Simulation summary

According to r2SCAN, Li2Nb7O11 (P-3m1, trigonal) has a mean atomic volume of 11.8 Å3/atom. According to MACE-MPA-0 (machine-learned potential), Hf2IrAg (P4/mmm) has a lowest zone-centre optic mode frequency (negative when imaginary) of -44.70 cm⁻¹.